Simulation summary

orthorhombic TaWMo [Fmm2, orthorhombic], (100) face, 6.3 Å thick film by LDA → mean nearest-neighbour distance 2.574 Å, geometric slab thickness excluding atomic radii 4.763 Å, shortest interatomic distance 2.531 Å